Within PBEsol, BaSnWO6 (P312, trigonal) is found to have a lowest zone-center optical phonon frequency (negative if imaginary) of 75.80 cm-1, a mean clamped-ion dielectric constant of 4.161, a long-wavelength refractive index n∞ averaged over polarisation directions of 2.040 and a Δn (ne − no) of -0.286. Within MACE-MPA-0 (machine-learned potential), Mg2PbGeP4 (I-4, tetragonal) is found to have a lowest zone-center optical phonon frequency (negative if imaginary) of 75.26 cm-1. Ag3Ga (Pm-3m) (+0.8% biaxial strain in the (111) plane) was studied in PBEsol, where its lowest zone-center optical phonon frequency (negative if imaginary) equals 87.42 cm-1. Within r2SCAN+D3(BJ), MoW2N6 (C222, orthorhombic) is found to have a lowest zone-center optical phonon frequency (negative if imaginary) of -27.19 cm-1. Within HSE06, BaNi3Cu2 (P6/mmm, hexagonal) is found to have a lowest zone-center optical phonon frequency (negative if imaginary) of 51.19 cm-1. MgZn3Se4 (P-4m2) was studied in r²SCAN, where its lowest zone-center optical phonon frequency (negative if imaginary) equals 55.59 cm-1. Ba3SiS5 (I4/mcm, tetragonal) was studied in r2SCAN+D3(BJ), where its lowest zone-center optical phonon frequency (negative if imaginary) equals 48.26 cm-1, its mean clamped-ion dielectric constant equals 4.848, its long-wavelength refractive index n∞ averaged over polarisation directions equals 2.202 and its Δn (ne − no) equals 0.015. Within PBEsol, ScKTe2 (P-421m) is found to have a lowest zone-center optical phonon frequency (negative if imaginary) of -87.80 cm-1. Within PBEsol, BaO2 (barium peroxide) (Cmcm, orthorhombic) (uniaxial strain ∥ [010]: -3.6%) is found to have a lowest zone-center optical phonon frequency (negative if imaginary) of 92.38 cm-1, a mean clamped-ion dielectric constant of 3.235 and a long-wavelength refractive index n∞ averaged over polarisation directions of 1.799. Experiment gives unstrained BaO2 (I4/mmm) a refractive index of 1.775 (at 589 nm, middle principal value). Within PBEsol, AgLiMgO2 (C2/m, monoclinic) is found to have a lowest zone-center optical phonon frequency (negative if imaginary) of 68.11 cm-1. Within PBEsol, HfTiMoNi (P4mm, tetragonal) is found to have a lowest zone-center optical phonon frequency (negative if imaginary) of 95.62 cm-1. Ba3N2 (barium nitride) (R-3c, rhombohedral) was studied in PBEsol, where its lowest zone-center optical phonon frequency (negative if imaginary) equals 58.92 cm-1. Within SevenNet-l3i5 (machine-learned potential), CdZrNi2 (P4/mmm, tetragonal) is found to have a lowest zone-center optical phonon frequency (negative if imaginary) of 90.92 cm-1. Within CHGNet 0.3.0+D3(BJ) (machine-learned potential), Sr2PbO4-type cadmium stannate (applied [001]–[010] shear of +1.2%) is found to have a lowest zone-center optical phonon frequency (negative if imaginary) of 58.31 cm-1. Within PET-OMat-S (machine-learned potential), Mg2Sc2MoWO8 (C2/m) (remark: not the ground state; doubtful: it relaxed to a cell whose proportions differ from the given one's by over 8%) is found to have a lowest zone-center optical phonon frequency (negative if imaginary) of 115.4 cm-1. TaRh (P4/mmm, tetragonal) (in the unit cell of TaPt) was studied in r²SCAN, where its lowest zone-center optical phonon frequency (negative if imaginary) equals 120.2 cm-1.